Computed values

compound; symmetry; method; result
tetragonal Pt2TiSc; No. 123; r2SCAN+rVV10; volume of the unit cell (4 atoms) 66.54 Å³
Zr4HfWN6; C2/m; HSE06; "volume of the unit cell 318.8 Å³; number of atoms in the cell 24"
tetragonal GaN; No. 136; MACE-MPA-0 (machine-learned potential); "volume of the unit cell (Z = 4) 97.14 Å³; volume per atom 12.14 Å³"
Au3B2; R-3c; PET-OMAD-S (machine-learned potential); volume of the unit cell (hexagonal axes, Z = 6) 402.3 Å³
orthorhombic Au2KRbSe2; No. 38; MACE-MPA-0 (machine-learned potential); "volume of the unit cell 405.1 Å³; number of formula units Z 2"
BiTe; Fm-3m; GFN1-xTB (tight binding); volume of the unit cell (8 atoms) 244.4 Å³
trigonal TiCu2P2; No. 164; WC; volume of the unit cell (5 atoms) 70.66 Å³
Ta3Mo5; R32; PBEsol; "volume of the unit cell (hexagonal axes) 394.4 Å³; number of atoms in the cell 24"
PdCu2Zn2; R-3m; PBEsol; "volume of the unit cell (hexagonal axes) 191.4 Å³; number of formula units Z 3"
orthorhombic In3C2; No. 51; r2SCAN; "volume of the unit cell 412.6 Å³; number of formula units Z 4"
orthorhombic Ti3WC4; No. 25; HISS; volume of the unit cell (8 atoms) 83.64 Å³
rhombohedral Ge5S4Se; No. 166; r2SCAN+rVV10; "volume of the unit cell (hexagonal axes) 595.7 Å³; number of formula units Z 3"